Calculated properties

LiUO5B [P21/c, #14], evaluated at temperature T = 300 K
functional: DFT (r2SCAN)
median group velocity of heat-carrying phonons along the direction of lowest thermal conductivity: 1.7 km/s
median lifetime of heat-carrying phonons along the direction of lowest thermal conductivity: 23 ps

Sn4AuK3 [Pmmn, #59], evaluated at temperature T = 300 K
functional: DFT (r2SCAN)
median group velocity of heat-carrying phonons along the direction of lowest thermal conductivity: 0.99 km/s
median lifetime of heat-carrying phonons along the direction of lowest thermal conductivity: 15 ps

RhSF [P3m1, #156], evaluated at temperature T = 600 K
functional: r²SCAN+rVV10
median group speed of heat-carrying modes in the direction of best heat conduction: 2.8 km/s
median relaxation time of heat-carrying phonons along the highest-κ direction: 6.8 ps

CuMgSe2O6 [C2/m, #12], evaluated at temperature T = 600 K
functional: DFT (r2SCAN)
median group speed of heat-carrying modes in the direction of best heat conduction: 2.5 km/s
median relaxation time of heat-carrying phonons along the highest-κ direction: 4.3 ps

RuSrSbO6 [P312, #149], evaluated at temperature T = 300 K
functional: DFT (r2SCAN)
median group velocity of heat-carrying phonons along the direction of lowest thermal conductivity: 1.7 km/s
median lifetime of heat-carrying phonons along the direction of lowest thermal conductivity: 13 ps

rynersonite (Ta2CaO6), evaluated at temperature T = 600 K
functional: DFT (r2SCAN)
median group speed of heat-carrying modes in the direction of best heat conduction: 3.1 km/s
median relaxation time of heat-carrying phonons along the highest-κ direction: 2.4 ps

W2CuTmO8 [P2/c, #13], evaluated at temperature T = 300 K
functional: DFT (r2SCAN)
median group speed of heat-carrying modes in the direction of best heat conduction: 1.5 km/s
median relaxation time of heat-carrying phonons along the highest-κ direction: 2.4 ps

BiMgK [P4/nmm, #129], evaluated at temperature T = 300 K
functional: r²SCAN+rVV10
median group velocity of heat-carrying phonons along the direction of lowest thermal conductivity: 1.1 km/s
median lifetime of heat-carrying phonons along the direction of lowest thermal conductivity: 31 ps

GeSiSe3 [C2/m], at 600 K
functional: r²SCAN+rVV10
median group speed of heat-carrying modes in the direction of best heat conduction: 2.2 km/s
median relaxation time of heat-carrying phonons along the highest-κ direction: 3.7 ps

CrP2Se6 [R3, #146], evaluated at temperature T = 600 K
functional: r²SCAN+rVV10
median group speed of heat-carrying modes in the direction of best heat conduction: 1.6 km/s
median relaxation time of heat-carrying phonons along the highest-κ direction: 8.3 ps

Sn3Zn2O8 [C2/m, #12], evaluated at temperature T = 300 K
functional: DFT (r2SCAN)
median group speed of heat-carrying modes in the direction of best heat conduction: 2.8 km/s
median relaxation time of heat-carrying phonons along the highest-κ direction: 42 ps

WCu2O5 [C2/m, #12], evaluated at temperature T = 300 K
functional: DFT (r2SCAN)
median group speed of heat-carrying modes in the direction of best heat conduction: 2.0 km/s
median relaxation time of heat-carrying phonons along the highest-κ direction: 3.0 ps

Cu2K3O4 [Cmcm, #63], evaluated at temperature T = 600 K
functional: DFT (r2SCAN)
median group speed of heat-carrying modes in the direction of best heat conduction: 2.1 km/s
median relaxation time of heat-carrying phonons along the highest-κ direction: 0.76 ps

monoclinic MnCuO2, evaluated at temperature T = 300 K
functional: r²SCAN+U
median group speed of heat-carrying modes in the direction of best heat conduction: 3.6 km/s
median relaxation time of heat-carrying phonons along the highest-κ direction: 30 ps

ZrIn3Sc3Se8 [R-3m, #166], evaluated at temperature T = 300 K
functional: r²SCAN+rVV10
median group velocity of heat-carrying phonons along the direction of lowest thermal conductivity: 1.3 km/s
median lifetime of heat-carrying phonons along the direction of lowest thermal conductivity: 6.8 ps

Al2Se3O9 [P63/m, #176], evaluated at temperature T = 600 K
functional: DFT (r2SCAN)
median group speed of heat-carrying modes in the direction of best heat conduction: 2.9 km/s
median relaxation time of heat-carrying phonons along the highest-κ direction: 5.2 ps

CaAsP [Pm], at 300 K
functional: DFT (r2SCAN)
median group velocity of heat-carrying phonons along the direction of lowest thermal conductivity: 1.9 km/s
median lifetime of heat-carrying phonons along the direction of lowest thermal conductivity: 14 ps

Cs2Mo3O12Se [P63, #173], evaluated at temperature T = 600 K
functional: DFT (r2SCAN)
median group speed of heat-carrying modes in the direction of best heat conduction: 1.4 km/s
median relaxation time of heat-carrying phonons along the highest-κ direction: 0.98 ps

AgSiF6 [P-1], at 300 K
functional: DFT (r2SCAN)
median group speed of heat-carrying modes in the direction of best heat conduction: 2.2 km/s
median relaxation time of heat-carrying phonons along the highest-κ direction: 4.6 ps

Mg2SiO4 [P-3m1, #164], evaluated at temperature T = 300 K
functional: DFT (r2SCAN)
median group velocity of heat-carrying phonons along the direction of lowest thermal conductivity: 2.5 km/s
median lifetime of heat-carrying phonons along the direction of lowest thermal conductivity: 3.5 ps

PtNa2S2 [Cmc21, #36], evaluated at temperature T = 300 K
functional: DFT (r2SCAN)
median group speed of heat-carrying modes in the direction of best heat conduction: 2.5 km/s
median relaxation time of heat-carrying phonons along the highest-κ direction: 4.5 ps

LaOBr [P4/nmm, #129], evaluated at temperature T = 300 K
functional: DFT (r2SCAN)
median group speed of heat-carrying modes in the direction of best heat conduction: 2.0 km/s
median relaxation time of heat-carrying phonons along the highest-κ direction: 8.2 ps

CsCu3O2 [P-3m1], at 300 K
functional: DFT (r2SCAN)
median group speed of heat-carrying modes in the direction of best heat conduction: 1.2 km/s
median relaxation time of heat-carrying phonons along the highest-κ direction: 2.1 ps

MnCaTeO6 [P312, #149], evaluated at temperature T = 300 K
functional: r²SCAN+U
median group speed of heat-carrying modes in the direction of best heat conduction: 2.9 km/s
median relaxation time of heat-carrying phonons along the highest-κ direction: 13 ps

CuO2F [C2221, #20], evaluated at temperature T = 300 K
functional: r²SCAN+rVV10
median group speed of heat-carrying modes in the direction of best heat conduction: 3.9 km/s
median relaxation time of heat-carrying phonons along the highest-κ direction: 5.9 ps

Na2CoGeO4 [Pmn21], at 300 K
functional: r²SCAN+U
median group velocity of heat-carrying phonons along the direction of lowest thermal conductivity: 2.2 km/s
median lifetime of heat-carrying phonons along the direction of lowest thermal conductivity: 19 ps

K2PdC2 [P-3m1], at 300 K
functional: DFT (r2SCAN)
median group speed of heat-carrying modes in the direction of best heat conduction: 6.2 km/s